First-principles data

* Al$_{6}$As$_{5}$Sb [C222, no. 21], neutral aluminum self-interstitial, 24-atom supercell, elemental reference states: r²SCAN formation energy 3.6 eV
* Rh$_{9}$Tb$_{2}$B$_{6}$ [P6/mmm, no. 191]: r²SCAN (remark: 4f moments left out) magnetic moment 0.0 μB/atom
* AgBi3O6 [P2/m]: r²SCAN density 9.020 g/cm³, mean distance to the nearest neighbour 2.145 Å, lattice constant a 3.944 Å, lattice constant b 5.686 Å, lattice constant c 6.957 Å, β of the conventional cell 101.4 °
* sodium chloride (100) (Fm-3m)/alumina(100) (C2/m): r2SCAN+rVV10 work of separation 0.275 J/m², shortest distance across 2.84 Å, interface dipole -0.357 eV
* zinc(0001) on scandium nitride (001): r2SCAN+rVV10 (remark: this method failed its lab check) work of separation 1.17 J/m², work of adhesion (at most twice the metal's surface energy) 1.15 J/m², contact angle 0 degrees
* orthorhombic zinc silicon nitride [Pna2$_{1}$, no. 33], p-type conduction: HSE06+SOC highest power factor over relaxation time (300 K) 28 ×10¹⁰ W/(m K² s), highest power factor over relaxation time (600 K) 58 ×10¹⁰ W/(m K² s), highest power factor over relaxation time (900 K) 69 ×10¹⁰ W/(m K² s)
* LuLa$_{3}$N$_{2}$Se$_{2}$F$_{2}$ [Cm, no. 8]: HSE (remark: doubtful: it includes the strain energy of another functional's geometry) energy of mixing from La2NSeF and Lu2NSeF in the C2/m structure 44.69 meV/atom
* zircon-type scandium arsenate, neutral scandium vacancy, Sc-rich regime: r²SCAN formation energy 16.1 eV
* Y5SiTe5 [C2/m]: r2SCAN+rVV10 wavelength (dip in reflectance) 600 nm, reflectance (dip in reflectance) 27 %
* GaPt$_{5}$Mg$_{6}$ [Immm, no. 71]: r²SCAN interband ε2 (0.5 eV) 90, interband ε2 (0.75 eV) 51, interband ε2 (1 eV) 34, interband ε2 (1.25 eV) 23, interband ε2 (1.5 eV) 18, interband ε2 (2 eV) 14
* GaVIr$_{2}$ [P4/mmm, no. 123]: r²SCAN electrons per atom (filled shells, Ir 5d) 8.0, band centre from the Fermi level (filled shells, Ir 5d) -3.41 eV, electrons per atom (filled shells, V 3d) 3.8, band centre from the Fermi level (filled shells, V 3d) -2.40 eV, electrons per atom (filled shells, Ga 4s) 1.0, band centre from the Fermi level (filled shells, Ga 4s) -8.22 eV
* YPSe4 [P-1], sheet, 2 layers: r2SCAN+D3(BJ) cleavage energy 0.3 J/m2
* PbCs [I4$_{1}$/acd, no. 142]: r²SCAN (remark: without LO-TO splitting) highest zone-center phonon 133 cm-1
* Fe7GaAl4 [P-3m1]: r²SCAN calculated band gap 0.0 eV
* Sr2CuS3 [Immm]: r²SCAN lowest optical phonon at the zone centre (negative if imaginary) 77.94 cm⁻¹
* SnIn$_{2}$Ag$_{5}$ [Pmmm, no. 47], substitutional zinc on the indium site, with 25% zinc: LDA density of states within about 0.4 eV of the Fermi level 0.318 states/eV per atom